Simulation summary

[DFT-PBEsol] SiGe7 (space group P-43m): conventional cell volume = 180.5 Å³, number of formula units Z = 1, volume per atom = 22.57 Å³
[DFT-PBE] Ru (space group Im-3m): unit cell volume = 28.37 Å³, number of atoms in the cell = 2
[GFN1-xTB (tight binding)] nickel monosilicide (space group F-43m): conventional cell volume (Z = 4) = 144.3 Å³
[DFT-PBEsol] MoPtSi (space group F-43m): unit cell volume = 201.9 Å³, number of formula units Z = 4
[DFT (r2SCAN)] Sc2SnN (space group P63/mmc): volume of the unit cell = 135.5 Å³, number of atoms in the cell = 8
[DFT (r2SCAN)] EuAl2Ge2 (space group P-3m1): cell volume V (5 atoms) = 110.7 Å³
[N12] InGa3As2Sb2 (space group Pmm2): cell volume V (8 atoms) = 215.2 Å³
[hybrid DFT (HSE06)] Ti2AgCu (space group P4mm): unit cell volume = 62.23 Å³, number of formula units Z = 1